{"compound": "Sn6NiY2", "space_group": "Cmmm", "method": "r2SCAN meta-GGA", "unscreened plasma energy of free electrons [eV]": 4.46, "least unscreened plasma energy over polarisations [eV]": 2.50, "lowest plasmon [eV]": 14.07, "plasmonic quality −ε1/ε2 at 633 nm": 0.18, "sunlight absorbed by an opaque piece [%]": 39, "daylight through a 10 nm film [%]": 21}
{"compound": "Fe2Sc3B2N3", "space_group": "I4/mmm", "method": "r2SCAN meta-GGA", "unscreened plasma energy of free electrons [eV]": 3.06, "least unscreened plasma energy over polarisations [eV]": 2.27, "lowest plasmon [eV]": 12.16, "sunlight absorbed by an opaque piece [%]": 57, "daylight through a 10 nm film [%]": 30, "width of hyperbolic range [eV]": 0.00}
{"compound": "Rh3Ir", "space_group": "Cmmm", "method": "r2SCAN meta-GGA", "unscreened plasma energy of free electrons [eV]": 9.61, "least unscreened plasma energy over polarisations [eV]": 9.53, "lowest plasmon [eV]": 9.07, "plasmonic quality −ε1/ε2 at 633 nm": 0.96, "sunlight absorbed by an opaque piece [%]": 17, "daylight through a 10 nm film [%]": 9}
{"compound": "PdMg2Ba2", "space_group": "C2/c", "method": "r2SCAN meta-GGA", "unscreened plasma energy of free electrons [eV]": 2.18, "least unscreened plasma energy over polarisations [eV]": 1.98, "lowest plasmon [eV]": 7.65, "plasmonic quality −ε1/ε2 at 633 nm": 0.45, "sunlight absorbed by an opaque piece [%]": 40, "daylight through a 10 nm film [%]": 37}